DFT results

DFT (PBEsol) predicts that zinc-blende GaSb has an average linear thermal expansion coefficient at room temperature of 6.394 ppm/K, an overall Grueneisen parameter (T = 300 K) of 0.722, a constant-pressure heat capacity (Cp) at room temperature of 47.78 J/(mol K) and a S at 298.15 K of 77.48 J/(mol K). Experimentally, GaSb (F-43m) has a linear thermal expansion coefficient of 6.9 10⁻⁶/K (zincblende, 300 K), a Grüneisen parameter of 0.75 (high-temperature value, thermal expansion), a heat capacity of 48.5 J/(mol K) (298.15 K) and a standard entropy of 76.1 J/(mol K) (298 K).